[r2SCAN+rVV10] GeTaSe₄ in C2/m: unit-cell volume = 605.3 Å³, number of atoms in the cell = 24
[HSE06] ordered Sn₀.₁₂₅Ge₀.₆₂₅Si₀.₂₅ in Cmm2: unit-cell volume (16 atoms) = 376.7 Å³
[PET-OMat-S (machine-learned potential)] Ta₈AgAu₃ in P1: unit-cell volume = 216.6 Å³, number of atoms in the cell = 12
[HSE06] LaN₂ in C2/c: unit-cell volume = 174.2 Å³, number of atoms in the cell = 12
[r2SCAN+rVV10] CsCuZnSe2 in Cmme: unit-cell volume (20 atoms) = 534.4 Å³
[GFN1-xTB (tight binding)] Bi4TeSe5 in Cm: unit-cell volume = 530.2 Å³, number of formula units Z = 2, volume per atom = 26.51 Å³
[r2SCAN+U] Hg2FeWO6 in P-1: unit-cell volume (Z = 2) = 281.6 Å³, volume per atom = 14.08 Å³
[r2SCAN+U+rVV10] RbNaMnCl₆ in P312: unit-cell volume (9 atoms) = 263.3 Å³, volume per atom = 29.26 Å³
[PBEsol] SnGe7C2 in I-4m2: unit-cell volume = 379.6 Å³, number of formula units Z = 2, volume per atom = 18.98 Å³
[PBEsol] WB₂ in Cmcm: unit-cell volume = 111.1 Å³, number of atoms in the cell = 12
[PET-OMAD-S (machine-learned potential)] Si₅Ge₃Sn₂ in Cm: unit-cell volume = 465.8 Å³, number of formula units Z = 2
[PBEsol] SmAg₂Zn in C2/c: unit-cell volume = 327.8 Å³, number of atoms in the cell = 16
[HSE06] YNi₃Cu₂ in P6/mmm: unit-cell volume = 83.18 Å³, number of formula units Z = 1
[HSE06+D3] orthorhombic SrPbO3 in Pnma: unit-cell volume (20 atoms) = 283.4 Å³
[BEEF-vdW] HfPd2 in Fddd: unit-cell volume = 414.2 Å³, number of atoms in the cell = 24
[r2SCAN] Ca₃MgB₁₆ in Pm: unit-cell volume = 192.5 Å³, number of formula units Z = 1
[RPBE] orthorhombic InVO₄: unit-cell volume (24 atoms) = 351.6 Å³
[MEAM (force field)] Mn₂FeNi in Cm: unit-cell volume (8 atoms) = 95.40 Å³, volume per atom = 11.92 Å³
[r2SCAN] Li₂AlB₅O₁₀ in P2₁/c: unit-cell volume = 743.0 Å³, number of atoms in the cell = 72
[PBE] L10 NiCu in P4/mmm: unit-cell volume = 22.67 Å³, number of atoms in the cell = 2, volume per atom = 11.34 Å³
[PBEsol] WC-type ZrSe: unit-cell volume = 38.82 Å³, number of formula units Z = 1, volume per atom = 19.41 Å³
[PBE] CaSO₄ in I4₁/amd: unit-cell volume = 310.1 Å³, number of formula units Z = 4, volume per atom = 12.92 Å³
[r2SCAN] TaMoH₃ in P4/nmm: unit-cell volume (10 atoms) = 82.90 Å³
[PBEsol] PbHfS₃ in Pm3̄m: unit-cell volume (5 atoms) = 117.6 Å³
[r2SCAN] V6Rh5Pt in Immm: unit-cell volume = 327.8 Å³, number of atoms in the cell = 24, volume per atom = 13.66 Å³
[r2SCAN+rVV10] CdGaBr5 in C2/c: unit-cell volume (Z = 4) = 906.4 Å³
[r2SCAN] Ti₅Sn₃O in P6₃/mcm: unit-cell volume (18 atoms) = 299.3 Å³
[PBEsol] B1 BaSe: unit-cell volume (Z = 4) = 280.8 Å³
[r2SCAN] NbRh in P2/m: unit-cell volume = 94.06 Å³, number of atoms in the cell = 6, volume per atom = 15.68 Å³
[r2SCAN] ordered Na₀.₅Li₀.₅WNF₄ in P4̄: unit-cell volume (14 atoms) = 208.6 Å³
[r2SCAN] wurtzite HgTe: unit-cell volume (4 atoms) = 142.4 Å³, volume per atom = 35.61 Å³
[HSE06] BaPdSi₃ in I4mm: unit-cell volume (10 atoms) = 196.6 Å³